According to GGA-PBE, orthorhombic PtCuAl4 in Cmmm has a unit cell volume (12 atoms) of 206.2 Å³.
According to MACE-MPA-0 (machine-learned potential), monoclinic Sr2IrIn2 in C2/m has a unit cell volume of 589.4 Å³ and a number of formula units Z of 4.
According to r2SCAN meta-GGA, rhombohedral BaAgCl6 in R-3m has a unit cell volume (hexagonal axes) of 625.7 Å³, a number of formula units Z of 3 and a volume per atom of 26.07 Å³.
According to HSE06+D3, tetragonal CeNBr in P4/nmm has a unit cell volume of 114.4 Å³, a number of atoms in the cell of 6 and a volume per atom of 19.07 Å³.
At the r2SCAN meta-GGA level, cubic PtBe in Pm-3m shows a unit cell volume of 22.66 Å³, a number of atoms in the cell of 2 and a volume per atom of 11.33 Å³.
According to SevenNet-l3i5 (machine-learned potential), LiPd2In in Fm-3m has a unit cell volume of 257.1 Å³ and a number of atoms in the cell of 16.
According to r2SCAN meta-GGA, cubic NaIn2GaF6 in Fm-3m has a unit cell volume of 592.0 Å³ and a number of formula units Z of 4.
According to GGA-PBE, monoclinic lanthanum tantalate (LaTaO4) in P2/c has a unit cell volume of 168.8 Å³ and a number of atoms in the cell of 12.
According to r2SCAN meta-GGA, ZnGaPS in Pmm2 has a unit cell volume (4 atoms) of 80.32 Å³.
According to GGA-PBE, BaPdH3 in Pm-3m has a unit cell volume (Z = 1) of 63.50 Å³.
According to r2SCAN meta-GGA, beta-lithium sulfate has a unit cell volume of 326.6 Å³ and a number of atoms in the cell of 28.
At the GGA-PBEsol level, tetragonal dimolybdenum phosphide (Mo2P) in I4/mcm shows a unit cell volume of 165.1 Å³ and a number of formula units Z of 4.
According to PET-OMat-S (machine-learned potential), monoclinic Zr2GaSi2 in C2/c has a unit cell volume (Z = 4) of 344.9 Å³.
According to GGA-PBEsol, monoclinic IrCu5Al4 in C2/m has a unit cell volume (20 atoms) of 272.2 Å³.
According to GGA-PBE, face-centered cubic copper has a unit cell volume of 47.80 Å³ and a number of atoms in the cell of 4.
At the r2SCAN meta-GGA level, Sr29Sm2O32 in I4/mmm shows a unit cell volume (126 atoms) of 2177 Å³.
At the MACE-MPA-0 (machine-learned potential) level, hexagonal Sn3Zr3P5N3 in P-6 shows a unit cell volume of 340.7 Å³ and a number of formula units Z of 1.
At the GGA-PBEsol level, Cs3YNb2O8 in P-3m1 shows a unit cell volume of 280.4 Å³ and a number of atoms in the cell of 14.
At the rigid-ion Morse (force field) level, orthorhombic MnNiO2 in Cmmm (remark: doubtful) shows a unit cell volume of 160.7 Å³ and a number of formula units Z of 4.
At the PET-OMat-S (machine-learned potential) level, MgY2F8 in C2/m shows a unit cell volume (22 atoms) of 295.0 Å³.
According to GGA-PBEsol, orthorhombic TaRuP in Pnma has a unit cell volume (12 atoms) of 165.7 Å³.
At the GGA-PBEsol level, hexagonal AgRu3Si2 in P6/mmm shows a unit cell volume of 92.05 Å³ and a number of formula units Z of 1.
According to PET-OMat-S (machine-learned potential), ReGa2 in P63/mmc has a unit cell volume (Z = 2) of 99.16 Å³.
According to GGA-PBEsol, YbAg2P2 in P-3m1 has a unit cell volume (Z = 1) of 93.45 Å³.